Calculated properties

r2SCAN run on TlY3N2 in P63/mmc, (0001) surface (remark: on the Y side of (0001), nearest to Y) finished: dissociative adsorption barrier of gas-phase H2 (r2SCAN) = 0.155 eV, r2SCAN transition-state energy for H2 dissociation = 0.16 eV